Calculated properties

* HfNb$_{2}$Fe (#63): DFT (r2SCAN) average Bader volume of Hf 15.9 Å3, average Bader volume of Nb 18.4 Å3, average Bader volume of Fe 16.7 Å3
* YPd$_{5}$Se (#123), under uniaxial strain of +3% in the [001] direction: hybrid DFT (HSE06) density of states within about 0.2 eV of the Fermi energy 0.355 states/eV per atom
* cubic YSb(100) deposited on orthorhombic Ag$_{2}$SeO$_{4}$(001): r2SCAN+rVV10 shortest interatomic distance across the interface 2.27 Å, dipole-induced potential shift at the interface -1.32 eV
* 55SnO$_{2}$-45ZnO glass (mol%): r2SCAN+rVV10 (remark: a learned potential made the glass) density ρ 6.336 g/cm3, Young's modulus 117.114 GPa, average coordination number of the cations 5.275, mean bond length 2.048 Å, formation energy -1.696 eV per atom
* Sr$_{3}$O(OH)$_{4}$ (#164): hybrid DFT (HSE06) theoretical smallest direct gap 5.01 eV
* K7O2I2Cl (I4/mmm): r2SCAN+rVV10 size of the I NMR quadrupolar coupling C$_{Q}$ 8.89 MHz, highest pure quadrupole resonance frequency of iodine 2.67 MHz, principal component of the electric field gradient at the chlorine site -0.79 ×10²¹ V/m², chlorine electric field gradient (EFG) asymmetry parameter 0.00, size of the Cl NMR quadrupolar coupling C$_{Q}$ 1.57 MHz, highest pure quadrupole resonance frequency of chlorine 0.785 MHz
* NiRu$_{2}$Ir$_{3}$ (#11), Ir-193 Moessbauer spectrometry: DFT (r2SCAN) average Mössbauer isomer shift (IS) referenced to iridium metal 0.71 mm/s
* TiAl2Si (I4/mmm): hybrid DFT (HSE06) second-order elastic constant C$_{13}$ 47.38 GPa, second-order elastic constant C$_{33}$ 254.7 GPa, second-order elastic constant C$_{44}$ 88.63 GPa, Poisson's ratio (Voigt–Reuss–Hill average) 0.199, polycrystalline longitudinal sound velocity 8.368 km s⁻¹, polycrystalline shear wave velocity 5.133 km s⁻¹